Task: estimate the r2SCAN+rVV10 shifted to the HSE06 gap result for RbMgSbS3 in P21/m.
Answer: calculated onset energy in excess of the band gap E$_g$ 0.26 eV, direct-transition absorption onset at α = 10 × 10⁴ cm⁻¹ 3.15 eV, coefficient of direct absorption for 589 nm light 0.00 per μm and ideal solar cell efficiency η (thickness L = 0.5 μm, direct absorption) 8.6 %

Q: What does r2SCAN shifted to the HSE06 gap give for Li$_3$Sm$_2$DySe$_6$ in C2/m (remark: 4f levels left out)?
A: The calculated onset energy in excess of the band gap E$_g$ is 1.08 eV, the direct-transition absorption onset at α = 10 × 10⁴ cm⁻¹ is 3.38 eV, the coefficient of direct absorption for 589 nm light is 0.00 per μm and the ideal solar cell efficiency η (thickness L = 0.5 μm, direct absorption) is 1.5 %.

Q: What does r2SCAN+rVV10 shifted to the HSE06 gap give for InSbSeS$_2$ in P2$_1$/m?
A: The calculated onset energy in excess of the band gap E$_g$ is 0.19 eV, the direct-transition absorption onset at α = 10 × 10⁴ cm⁻¹ is 2.02 eV and the ideal solar cell efficiency η (thickness L = 0.5 μm, direct absorption) is 21.6 %.

Task: estimate the r2SCAN+U shifted to the HSE06 gap result for Co2FeF8 in Fmm2.
Answer: calculated onset energy in excess of the band gap E$_g$ 0.04 eV, direct-transition absorption onset at α = 10 × 10⁴ cm⁻¹ 4.26 eV, coefficient of direct absorption for 589 nm light 1.2 per μm and ideal solar cell efficiency η (thickness L = 0.5 μm, direct absorption) 7.9 %

Task: estimate the r2SCAN+rVV10 shifted to the HSE06 gap result for NbSeS in R3m.
Answer: calculated onset energy in excess of the band gap E$_g$ 0.10 eV, direct-transition absorption onset at α = 10 × 10⁴ cm⁻¹ 0.73 eV, coefficient of direct absorption for 589 nm light 15 per μm and ideal solar cell efficiency η (thickness L = 0.5 μm, direct absorption) 18.8 %

Task: estimate the r2SCAN+rVV10 shifted to the HSE06 gap result for Ag$_2$SnSeS$_2$ in Cmc2$_1$.
Answer: calculated onset energy in excess of the band gap E$_g$ 0.02 eV, direct-transition absorption onset at α = 10 × 10⁴ cm⁻¹ 2.01 eV, coefficient of direct absorption for 589 nm light 12 per μm and ideal solar cell efficiency η (thickness L = 0.5 μm, direct absorption) 30.9 %

Task: estimate the r2SCAN+rVV10 shifted to the HSE06 gap result for Cd$_4$Te$_3$Se in Pmm2.
Answer: calculated onset energy in excess of the band gap E$_g$ 0.09 eV, direct-transition absorption onset at α = 10 × 10⁴ cm⁻¹ 2.85 eV, coefficient of direct absorption for 589 nm light 5.3 per μm and ideal solar cell efficiency η (thickness L = 0.5 μm, direct absorption) 29.9 %

Q: What does r2SCAN+rVV10 shifted to the HSE06 gap give for C$_{30}$H$_{26}$N$_{12}$S$_2$ in P-1?
A: The calculated onset energy in excess of the band gap E$_g$ is 0.01 eV, the direct-transition absorption onset at α = 10 × 10⁴ cm⁻¹ is 3.51 eV, the coefficient of direct absorption for 589 nm light is 1.0 per μm and the ideal solar cell efficiency η (thickness L = 0.5 μm, direct absorption) is 18.7 %.